DFT results

Bi1 Cs2 O8 P1 W1 (Ibca) by r2SCAN meta-GGA → nearest-neighbour P–O distance 1.54 Å, nearest-neighbour W–O distance 1.77 Å, nearest-neighbour Bi–O distance 2.39 Å, nearest-neighbour Cs–O distance 3.01 Å
Ba2 Br1 C1 Cl1 N2 (Cm) by r2SCAN+rVV10 → CBM effective mass 0.57 m_0
Ni8 Sc1 Y3 (R3m) by r2SCAN meta-GGA → dNN(Ni–Ni) 2.46 Å, nearest-neighbour Y–Ni distance 2.85 Å, nearest-neighbour Sc–Ni distance 2.86 Å
Se2 Sr1 Te1 (Pm) by r2SCAN+rVV10 → B/G 1.80, longitudinal wave velocity 3.38 km s⁻¹, shear sound velocity 1.91 km s⁻¹, mean acoustic wave velocity 2.12 km s⁻¹, Debye characteristic temperature 203 K, theoretical minimum κL 0.41 W/m-K
H7 Mg3 Re1 (P6_3/mmc) by HSE06 hybrid DFT → calculated direct gap Eg^dir 3.71 eV, calculated electronic band gap Eg with SOC included 3.53 eV, calculated lowest direct bandgap including spin-orbit interaction 3.58 eV
Ag1 Sn3 Sr2 (Pmm2) by r2SCAN meta-GGA → calculated electronic band gap Eg with SOC included 0.00 eV
BiSnSbO6 (P312) by r2SCAN meta-GGA → convex hull distance ΔE_hull 30 meV per atom, cohesion energy 4.40 eV/atom, crystal density 7.34 g cm⁻³, ΔEf with SOC -1.535 eV/atom
Y3NiIr2Al3 (P-62m) by r2SCAN meta-GGA → G 36.5 GPa, modulus of elasticity 99.4 GPa, Poisson ratio 0.36, crystal density 7.85 g cm⁻³, K 119 GPa, A^U 1.1